Simulation summary

GGA-PBE run on AuGaGeSe4 in I-4 finished: unit-cell volume = 362.5 Å³, number of atoms in the cell = 14, volume per atom = 25.89 Å³
r²SCAN run on PdSeO3 in Pnma, no. 62 finished: conventional cell volume = 278.0 Å³, number of formula units Z = 4, volume per atom = 13.90 Å³
PET-OMat-S (machine-learned potential) run on Ni7As2Te in I4/mmm finished: conventional cell volume (20 atoms) = 268.4 Å³
r²SCAN+SOC run on AcLaTl2Se2S2 in P2/m finished: unit cell volume = 255.3 Å³, number of formula units Z = 1
r²SCAN+rVV10 run on TcV2O6Cl2 in P-3m1, no. 164 finished: cell volume V = 178.1 Å³, number of atoms in the cell = 11
MACE-MPA-0 (machine-learned potential) run on Al2PCl in Pmn21 finished: volume of the conventional unit cell (Z = 2) = 218.2 Å³
r²SCAN+rVV10 run on RhI3 in C2/m, no. 12 finished: cell volume V (Z = 4) = 523.5 Å³, volume per atom = 32.72 Å³
r²SCAN+rVV10 run on ZrBeTe in Cmcm, no. 63 finished: unit cell volume (Z = 4) = 245.4 Å³
SOGGA run on zinc-blende MnN in F-43m, no. 216 finished: unit cell volume = 73.88 Å³, number of atoms in the cell = 8, volume per atom = 9.236 Å³
GGA-PBE run on Zn3Cs2N2S in P6/mmm, no. 191 finished: unit cell volume (8 atoms) = 246.4 Å³, volume per atom = 30.80 Å³
GGA-PBEsol run on Ag2CuAsSe4 in Fmm2 finished: volume of the unit cell (32 atoms) = 760.0 Å³
GGA-PBE run on Pb2Cu5Mn4Dy in P4/mbm, no. 127 finished: cell volume V (Z = 2) = 394.1 Å³